At the r2SCAN+U level, orthorhombic ZnGaCrO$_{4}$ in Imma shows a pressure coefficient of the band gap dE_g/dP of 24.3 meV/GPa, a calculated V(dE_g/dV) of -4.82 eV, a calculated volume deformation potential of the minimum direct band gap of -5.30 eV, a d ln M/d ln V of 0.19 and an incompressibility K of 198 GPa.

According to r2SCAN+U, orthorhombic chromium monoxide in Cccm has a pressure coefficient of the band gap dE_g/dP of -20.0 meV/GPa, a calculated V(dE_g/dV) of 2.80 eV, a calculated volume deformation potential of the minimum direct band gap of 2.80 eV, a d ln M/d ln V of 0.31 and an incompressibility K of 140 GPa.

According to r2SCAN meta-GGA, MgRhF5 in C2/c has a pressure coefficient of the band gap dE_g/dP of 20.9 meV/GPa, a calculated V(dE_g/dV) of -0.34 eV, a calculated volume deformation potential of the minimum direct band gap of -0.34 eV and an incompressibility K of 16.3 GPa.

At the r2SCAN+rVV10 level, orthorhombic Bi$_{2}$O$_{2}$(TeO$_{3}$) in Aem2 shows a pressure coefficient of the band gap dE_g/dP of -133 meV/GPa, a calculated V(dE_g/dV) of 7.18 eV, a calculated volume deformation potential of the minimum direct band gap of 7.18 eV and an incompressibility K of 54.0 GPa.

At the r2SCAN meta-GGA level, monoclinic strontium metaniobate shows a pressure coefficient of the band gap dE_g/dP of 8.6 meV/GPa, a calculated V(dE_g/dV) of -1.01 eV, a calculated volume deformation potential of the minimum direct band gap of -1.01 eV and an incompressibility K of 118 GPa.

At the r2SCAN+rVV10 level, monoclinic C$_{14}$H$_{13}$NO$_{4}$ in Pc shows a pressure coefficient of the band gap dE_g/dP of -134 meV/GPa, a calculated V(dE_g/dV) of 1.68 eV and an incompressibility K of 12.5 GPa.

At the r2SCAN meta-GGA level, LaV3O9 in P21/m shows a pressure coefficient of the band gap dE_g/dP of 4.6 meV/GPa, a calculated V(dE_g/dV) of -0.28 eV, a calculated volume deformation potential of the minimum direct band gap of 0.29 eV and an incompressibility K of 61.0 GPa.

At the r2SCAN+rVV10 level, monoclinic C$_{12}$H$_{10}$Na$_{2}$O$_{6}$P$_{2}$ in C2/c shows a pressure coefficient of the band gap dE_g/dP of -87.9 meV/GPa, a calculated V(dE_g/dV) of 1.69 eV, a calculated volume deformation potential of the minimum direct band gap of 1.25 eV and an incompressibility K of 19.3 GPa.